Simulation summary

PBEsol run on LiCu3TiSe4 in P-43m finished: lowest optical-branch frequency at the BZ center (negative for an imaginary mode) = 67.33 cm-1, relative permittivity εr (electronic contribution, averaged over directions) = 7.900, n_avg (long-wavelength limit, mean over directions) = 2.811, signed birefringence (nε − nω) = 0.000